RhTiRuSe$_4$ in Cm by DFT-r2SCAN => bandwidth of spin-wave excitations 65 meV